DFT results

TlNb3VCl11 [Pnma, #62] by r2SCAN+U -> density of states effective mass of holes 7.5 m_0, Nv at 300 K 5.2e+20 cm^-3, spacing between the uppermost valence band and the next one of like spin 0.00 eV
GeSeS [P2_1/c, #14] by r2SCAN+rVV10 -> density of states effective mass of holes 1.3 m_0, Nv at 300 K 3.9e+19 cm^-3, energy offset between the first and second valence bands 0.02 eV
Li2H4TeO6 [C2/c, #15] by r2SCAN+rVV10 -> density of states effective mass of holes 9.7 m_0, Nv at 300 K 7.6e+20 cm^-3, energy offset between the first and second valence bands 0.00 eV
GaAlSe3 [Cmc21] by r2SCAN+rVV10 -> density of states effective mass of holes 2.0 m_0, Nv at 300 K 6.9e+19 cm^-3, energy offset between the first and second valence bands 0.15 eV